Computed values

DFT (r2SCAN) gives La3Al3Ge2 (space group Cmcm) (remark: metallic, and in good metals electrons carry most of the heat) a B/G ratio of 1.54, a longitudinal sound velocity vL of 4.90 km s⁻¹, a speed of sound (transverse waves) of 2.89 km s⁻¹, a mean sound speed of 3.20 km s⁻¹, a ΘD of 324 K and a minimum lattice contribution to the thermal conductivity of 0.69 W/mK. DFT (r2SCAN) predicts that Cd4Be3Si3O12Se (space group P-43n) has a static relative permittivity of 7.7. r²SCAN+U predicts that manganese(III) carbonate (space group P1) has a m*_DOS (electrons) of 2.6 m_0, an effective conduction band density of states (300 K) of 1e+20 cm^-3, a splitting between the lowest CB and the next like-spin CB of 0.21 eV, a ΔE from CBM to opposite-spin CBM of 0.35 eV, a mh of 5.5 m_0 and a density-of-states mass md* for holes of 4.5 m_0. DFT (LDA) predicts that Cs3RbS2 (space group P-4m2) (at 0.5 GPa) has a calculated minimum direct band gap of 1.943 eV.